First-principles data

According to r2SCAN+rVV10, TlCsTe in No. 12 has a splitting of the top two valence bands of 0.58 eV.
At the DFT-r2SCAN level, TaZr2TlO8 in No. 65 shows a splitting of the top two valence bands of 0.29 eV.
At the DFT-r2SCAN level, Ni2In-type CaF2 shows a splitting of the top two valence bands of 0.50 eV.
At the DFT-r2SCAN level, SnCuLa3S7 in No. 173 shows a splitting of the top two valence bands of 0.00 eV.
According to DFT-r2SCAN, HfLa2O5 in No. 62 has a splitting of the top two valence bands of 0.00 eV.
According to DFT-r2SCAN, PtNa2TeO6 in No. 163 has a splitting of the top two valence bands of 0.00 eV.
According to DFT-r2SCAN, CuYSeS in No. 156 has a splitting of the top two valence bands of 0.00 eV.
According to DFT-r2SCAN, VCsO3 in No. 57 has a splitting of the top two valence bands of 0.00 eV.
At the r2SCAN+rVV10 level, C13H5F5O2 in No. 4 shows a splitting of the top two valence bands of 0.00 eV.
According to DFT-r2SCAN, Zn2GeSiP4 in No. 82 has a splitting of the top two valence bands of 0.00 eV.
At the DFT-r2SCAN level, TbLaS3 in No. 62 shows a splitting of the top two valence bands of 0.00 eV.
According to r2SCAN+rVV10, SnCa3Se4 in No. 65 has a splitting of the top two valence bands of 1.13 eV.
According to r2SCAN+rVV10, C10H16Cl3N5Os in No. 15 has a splitting of the top two valence bands of 0.00 eV.
According to DFT-r2SCAN, NbTiLa2N5 in No. 36 has a splitting of the top two valence bands of 0.00 eV.
At the r2SCAN+rVV10 level, Ba2SeCl2 in No. 164 shows a splitting of the top two valence bands of 0.00 eV.
According to DFT-r2SCAN, CdTlF3 in No. 161 has a splitting of the top two valence bands of 0.00 eV.
At the r2SCAN+rVV10 level, AuRbI6 in No. 2 shows a splitting of the top two valence bands of 0.14 eV.
At the DFT-r2SCAN level, Mo6ZrS8 in No. 148 shows a splitting of the top two valence bands of 0.37 eV.
According to DFT-r2SCAN, CaSO3 in No. 14 has a splitting of the top two valence bands of 0.00 eV.
At the DFT-r2SCAN level, BiNaS2 in No. 166 shows a splitting of the top two valence bands of 0.70 eV.
According to r2SCAN+rVV10, Y3CBr5 in P-1 has a splitting of the top two valence bands of 1.50 eV.
At the DFT-r2SCAN level, CdLiRbO2 in No. 12 shows a splitting of the top two valence bands of 0.01 eV.
According to DFT-r2SCAN, PbAg2Cs2F6 in No. 12 has a splitting of the top two valence bands of 0.26 eV.
According to r2SCAN+U, CaLaCoO4 in I4mm has a splitting of the top two valence bands of 0.00 eV.